{"formula": "Sr2CuO2Cl2 (SCOC)", "sg": "#139", "xc": "LDA", "unit cell volume (Z = 2) [Å³]": 229.1, "volume per atom [Å³]": 16.36}
{"formula": "VS2", "sg": "P42/mnm", "xc": "OFR2", "unit cell volume (6 atoms) [Å³]": 102.2, "volume per atom [Å³]": 17.03}